Within r²SCAN, LiScBaSSe2 [Cmcm] is found to have a unit-cell volume (24 atoms) of 564.5 Å³.

Fe2Bi3 [R-3c] was studied in r²SCAN, where its unit-cell volume (hexagonal axes) equals 717.6 Å³ and its number of atoms in the cell equals 30.

Co4CaSrAs4 [I422] was studied in PBEsol, where its unit-cell volume equals 315.7 Å³, its number of atoms in the cell equals 20 and its volume per atom equals 15.79 Å³.

AlGaIn2As4 [Pmm2] was studied in PBEsol, where its unit-cell volume equals 203.1 Å³, its number of formula units Z equals 1 and its volume per atom equals 25.38 Å³.

Within MACE-MPA-0 (machine-learned potential), PbTiSr2O6 [P4/mmm] is found to have a unit-cell volume of 139.3 Å³, a number of formula units Z of 1 and a volume per atom of 13.93 Å³.

ordered AlS0.5Se0.5 [P-6m2] was studied in LDA+SOC, where its unit-cell volume (8 atoms) equals 179.2 Å³.

Within PBEsol, AlRh2Ti [Fm-3m] is found to have a unit-cell volume (Z = 4) of 221.5 Å³.

Within r2SCAN+D3(BJ), V2CrS6 [C2/m] is found to have a unit-cell volume of 303.4 Å³ and a number of atoms in the cell of 18.